When Ir4V2Ti2ScY (#21) ((001) in-plane biaxial strain of -3%) is calculated with HSE, the calculated energy band gap is 0.00 eV.
We ran r²SCAN+U on Ni2CoV3P6O24 (#1) and found that its J_s is 0.11 T.
We ran r²SCAN+rVV10 on a Ni(111) coating on YPO4(100) (remark: this method failed a lab check: a work of adhesion's change between two substrates) and found that its work of separation is 0.95 J/m2, its adhesion energy W_ad (capped at twice the metal's surface energy) is 0.95 J/m2 and its contact angle is 128 °.
When wurtzite-stannite ZnAg2SiS4 (300 K) is calculated with r²SCAN, the phonon frequency below which 50% of the heat is carried is 27 cm-1 and the phonon frequency below which 90% of the heat is carried is 99 cm-1.
We ran r²SCAN on AlGaMgO4 (#91) and found that its ΔE_hull is 30 meV per atom, its cohesive energy of the solid is 5.60 eV per atom and its ρ_calc is 4.44 g/cm3.
We ran r²SCAN on Sn2Ni4Ca3 (#12) and found that its Ca 3d contribution to N(E_F) in states per eV per Ca atom is 0.24, its Ni 3d contribution to N(E_F) in states per eV per Ni atom is 0.66, its Sn 5s contribution to N(E_F) in states per eV per Sn atom is 0.031 and its Sn 5p contribution to N(E_F) in states per eV per Sn atom is 0.55.
We ran r²SCAN-L on Co5Si3 (#65) and found that its net magnetic moment μ is 0.12 μ_B/atom.
We ran r²SCAN on Cu2PdGe (Fmmm) and found that its bare plasma frequency ω_pl is 6.26 eV, its rms Fermi velocity ⟨v_F²⟩^(1/2) is 7.83 ×10⁵ m/s, its resistivity–mean free path product (ρλ) is 10.1 ×10⁻¹⁶ Ω m², its minimum plasma frequency is 5.35 eV, its largest principal plasma frequency is 6.90 eV and its resistivity–mean free path product along the best axis is 8.75 ×10⁻¹⁶ Ω m².